Calculated properties

pyrochlore indium germanate, Mg_In / r2SCAN with HSE06 band edges (remark: further charges may be stable) / zero-phonon transition energy for electron capture by the q = 0 defect 2.14 eV / reorganisation energy λ for electron capture by a centre of charge 0 1.01 eV / average vibrational quantum for electron capture by a centre of charge 0 60 meV / S (Huang–Rhys, lower bound) for e⁻ capture at q = 0 16.7 / classical ΔEb for nonradiative electron capture at charge 0 0.32 eV / luminescence band maximum for radiative capture of an electron by the defect with charge 0 1.13 eV
a-Al₂HfO₅, S_Al, mean of the individual site values / r²SCAN (remark: the same calculation in HSE06 failed its lab check; a learned potential made the glass) / (3+/2+) CTL above the VBM 2.61 eV / (2+/+) CTL above the VBM 0.13 eV / (+/0) CTL above the VBM 2.75 eV / (3+/+) CTL above the VBM 1.37 eV
CsRbZn2Sb2 (P-3m1) / r2SCAN+rVV10 / electric field gradient Vzz at Cs -10.1 ×10²¹ V/m² / ηQ(Cs) 0.00 / magnitude of the Cs quadrupole coupling constant 0.836 MHz / max. NQR freq. (Cs) 0.179 MHz / electric field gradient Vzz at Rb -3.00 ×10²¹ V/m² / ηQ(Rb) 0.00
a-Si–B–Al–O–N (27.9 at.% Si, 4.6 at.% B, 3.2 at.% Al, 57.9 at.% O and 6.4 at.% N) / r2SCAN+rVV10 (remark: a learned potential made the glass) / high-frequency dielectric constant ε∞ 2.30 / static dielectric constant κ 4.27
Ba₇B₄S₁₃ (No. 15), (1 1 0) face, top layer a half-occupied layer of Ba₂S₂, then S / r2SCAN+rVV10 / outward displacement of the outermost S atoms relative to the slab centre -0.14 Å / outward displacement of the outermost Ba atoms relative to the slab centre -1.42 Å
bixbyite indium(III) oxide / DFT-LDA / total (electronic + ionic) dielectric constant 10.9
KGaHfCl₆ (No. 163) / HSE / calculated direct band gap 4.12 eV / calculated band gap including spin-orbit coupling 3.93 eV / calculated min. direct gap (incl. SOC) 4.08 eV
YIr₂Al₁₀ (No. 63) / r²SCAN / R at λ = 450 nm 59 % / R at λ = 550 nm 60 % / R at λ = 633 nm 58 % / R at λ = 650 nm 57 %
TaFePd₆ (No. 123), (1 1 2) face / r²SCAN / surface energy σ 1.77 J m⁻²
CuICl (No. 2) / r2SCAN+rVV10 / E_hull 14 meV atom⁻¹ / cohesive energy (E_coh) 2.77 eV per atom / theoretical density 4.70 g/cm³ / ΔEf with SOC -0.470 eV per atom
RbCdSbBr₃Cl₃ (No. 1) / GGA-PBEsol / mean atomic volume 34.6 A^3/atom
Ti₂Si₂O₇ (No. 12), uniaxially strained by +2.25% along [010] / PBEsol+DMFT / calculated bandgap 0.94 eV
In2Ga4AlP7 (Imm2), -2% uniaxial strain along [100] / r²SCAN / total energy per atom referenced to zero strain 3.583 meV atom⁻¹ / axial stress under uniaxial loading (tensile positive) -2.661 GPa
C₆H₂Cl₄InN₂S₄ (No. 63) / r2SCAN+rVV10 / splitting between the top valence band and the next same-spin band 0.00 eV
ScPd9Ga2 (P4/mmm) / r²SCAN / ε2^inter(0.5 eV) 56 / ε2^inter(0.75 eV) 46 / ε2^inter(1 eV) 40 / ε2^inter(1.25 eV) 31 / ε2^inter(1.5 eV) 25 / ε2^inter(2 eV) 26
monoclinic zirconium dioxide (No. 14), Fᵢ–N_O / PBE0 (remark: N_O–F_i(+6) can rearrange into a lower defect; the host may rearrange around N_O–F_i(+6); N_O–F_i(+6) may not be converged; N_O–F_i(+4) can rearrange into a lower defect; the host may rearrange around N_O–F_i(+4); N_O–F_i can rearrange into a lower defect) / (6+/4+) CTL above the VBM 0.93 eV
Pt₂Rh (No. 139) / HSE / calculated bandgap 0.00 eV
DyNi₄B (No. 191) / r²SCAN / theoretical density 9.36 g/cm³ / signed distance to the hull of all other phases (positive above) -22 meV atom⁻¹ / electronic density of states at the Fermi level N(EF) 0.36 per eV per atom
K₂Al₂Sb₂O₇ (No. 164), temperature: 300 K / r²SCAN / 50% thermal conductivity accumulation frequency at 100 nm grain size 64 cm^-1
fcc Ac(100) with a body-centered tetragonal In(101) overlayer, coincidence cell 2 / r2SCAN+rVV10 / work of interfacial separation 1.68 J m⁻² / closest atomic contact across the interface 3.36 Å / work function difference (film minus the substrate) 1.39 eV
LaBiCu₂O₂Se₂ (No. 99) / r²SCAN / mean atomic volume 17.8 A^3/atom
disodium hydrogen phosphite (Na₂HPO₃) (No. 14), n-type carriers / r2SCAN+SOC / Seebeck coefficient (1e+18 cm⁻³ doping, 600 K) -677 μV K⁻¹ / Seebeck coefficient (1e+19 cm⁻³ doping, 600 K) -479 μV K⁻¹ / Seebeck coefficient (1e+20 cm⁻³ doping, 600 K) -282 μV K⁻¹ / Seebeck coefficient (1e+21 cm⁻³ doping, 600 K) -96 μV K⁻¹
ZrNiPdAl (No. 186) / r²SCAN / electric field gradient Vzz at Al 3.70 ×10²¹ V/m² / ηQ(Al) 0.00 / magnitude of the Al quadrupole coupling constant 13.1 MHz / max. NQR freq. (Al) 3.94 MHz
rutile SnO2 (P42/mnm), Pd on Sn's site / DD-RSH-CAM / (2+/+) CTL above the VBM 1.08 eV / (2+/+) CTL below the CBM 3.06 eV / (+/0) CTL above the VBM 1.49 eV / (+/0) CTL below the CBM 2.65 eV / (0/-) CTL above the VBM 3.42 eV / (0/-) CTL below the CBM 0.73 eV